DFT results

Si₂GeO₆ (space group #21) was studied in MACE-MPA-0 (machine-learned potential), where its volume of the unit cell equals 267.0 Å³, its number of atoms in the cell equals 18 and its volume per atom equals 14.83 Å³. Ta₄ReC₄ (space group #87) was studied in r2SCAN meta-GGA, where its conventional cell volume (18 atoms) equals 211.7 Å³. TaNbB4 (space group Immm) was studied in DFT (PBE), where its unit-cell volume equals 111.0 Å³ and its number of formula units Z equals 2. Within r2SCAN meta-GGA, LaCoN₃ (space group #65) is found to have a cell volume V of 258.2 Å³ and a number of formula units Z of 4. Be₂PCl (space group #33) was studied in r²SCAN+rVV10, where its volume of the conventional unit cell equals 256.2 Å³, its number of formula units Z equals 4 and its volume per atom equals 16.01 Å³. Within EAM (force field), FePt₂ (space group #189) is found to have a volume of the conventional unit cell (Z = 3) of 119.6 Å³ and a volume per atom of 13.29 Å³. Within DFT (PBEsol), antiperovskite Sr₃SnO is found to have a unit cell volume of 132.0 Å³, a number of formula units Z of 1 and a volume per atom of 26.40 Å³. tetragonal Mo₅Si₃ was studied in DFT (PBEsol), where its cell volume V (32 atoms) equals 449.3 Å³. Within DFT (PBEsol), In4Al3Sb4As3 (space group Imm2) is found to have a cell volume V (Z = 2) of 823.9 Å³. ZrIrSi (space group #189) was studied in MACE-MPA-0 (machine-learned potential), where its unit-cell volume (Z = 3) equals 145.5 Å³. Fe3Cu (space group Cmmm) was studied in DFT (PBEsol), where its cell volume V (8 atoms) equals 88.52 Å³. PbZrO₃ (space group #38) was studied in PET-MAD-S 1.6 (machine-learned potential), where its unit-cell volume equals 146.4 Å³, its number of atoms in the cell equals 10 and its volume per atom equals 14.64 Å³. Within r2SCAN meta-GGA, Ti₄C₃Bi (space group #166) is found to have a conventional cell volume (hexagonal axes, 24 atoms) of 314.5 Å³. CeEuB8 (space group Cmmm) was studied in r2SCAN meta-GGA, where its conventional cell volume (Z = 4) equals 422.4 Å³. Within MACE-MPA-0 (machine-learned potential), CdZn₂O₃ (space group #119) is found to have a volume of the conventional unit cell (12 atoms) of 165.5 Å³. Within r2SCAN meta-GGA, NiPdZn₂ (space group #47) is found to have a volume of the conventional unit cell of 51.08 Å³, a number of formula units Z of 1 and a volume per atom of 12.77 Å³. Within DFT-LDA, Li2Ca (space group Fd-3m) is found to have a cell volume V (24 atoms) of 614.5 Å³. Within r2SCAN meta-GGA, PdIn (space group #166) is found to have a unit cell volume (hexagonal axes) of 105.1 Å³ and a number of atoms in the cell of 6. Sc2OsB2 (space group P4/mbm) was studied in DFT (PBE), where its cell volume V equals 128.1 Å³ and its number of formula units Z equals 2. Within MACE-MPA-0 (machine-learned potential), Ti₄Ru₄C₃N (space group #107) is found to have a cell volume V of 273.4 Å³ and a number of formula units Z of 2. Within PET-OMat-S (machine-learned potential), rock salt CrN (remark: not the ground state) is found to have a unit-cell volume (Z = 4) of 70.34 Å³. Na₂Mn₃O₇ (space group #2) was studied in r2SCAN meta-GGA, where its cell volume (Z = 2) equals 271.2 Å³ and its volume per atom equals 11.30 Å³. Ga₄Al₄P₅As₃ (space group #25) was studied in DFT (PBEsol), where its conventional cell volume (16 atoms) equals 339.1 Å³. LiLaTiO4 (space group P4/nmm) was studied in N12, where its conventional cell volume equals 168.6 Å³ and its number of formula units Z equals 2.